DFT results

We ran r2SCAN meta-GGA on SrInGe [P63/mmc] and found that its compression modulus is 42 GPa.